r2SCAN+rVV10 run on Rb2Ag2HfSe4 (C222, No. 21) finished: energy above the convex hull = 0.0 meV/atom, cohesive energy = 3.94 eV/atom, crystallographic density D_x = 5.54 g/cc, heat of formation with spin-orbit effects included = -1.109 eV/atom
r2SCAN+rVV10 run on SnGe2As4 (P-42m, No. 111) finished: energy above the convex hull = 54 meV/atom, cohesive energy = 3.42 eV/atom, crystallographic density D_x = 5.44 g/cc, heat of formation with spin-orbit effects included = -0.013 eV/atom
r²SCAN run on KRa2IO6 (Fm-3m, No. 225) finished: energy above the convex hull = 0.0 meV/atom, cohesive energy = 4.10 eV/atom, crystallographic density D_x = 7.09 g/cc, heat of formation with spin-orbit effects included = -1.883 eV/atom
r²SCAN run on GaP3O9 (P2_1/c, No. 14) finished: energy above the convex hull = 0.0 meV/atom, cohesive energy = 5.26 eV/atom, crystallographic density D_x = 2.70 g/cc